Compound & Space group & Theory & net magnetic moment (non-collinear calculation) [μB per formula unit] \\
\hline
Mn$_7$OF$_{12}$ & P$\bar{4}$ & r2SCAN+U+rVV10, by a search for non-collinear orders & 0.00 \\